Formula  Symmetry  System  Method  Result
CsAg3Se2  C2/m  (100) surface, 22.8 Å film  sX-LDA  computed smallest direct gap 0.793 eV
BaBiPO6  P312  -  DFT (PBEsol)  computed smallest direct gap 1.588 eV
Na2BeGeSb2  P3m1  -  r2SCAN0  computed smallest direct gap 2.143 eV; median energy of the optical transitions 4.252 eV
AgSnSeF  P4/nmm  -  DFT (r2SCAN)  computed smallest direct gap 1.586 eV
(010) MgZn4Se4Te surface  Imm2  slab thickness = 6.1 Å  HSE12  computed smallest direct gap 2.742 eV
Cs3Au2Br  Immm  -  DD-r2SCANH  computed smallest direct gap 4.405 eV
In4GaAsSb4  Imm2  -  hybrid DFT (HSE06)  computed smallest direct gap 0.183 eV
InB6N4P3  Imm2  -  hybrid DFT (HSE06)  computed smallest direct gap 0.957 eV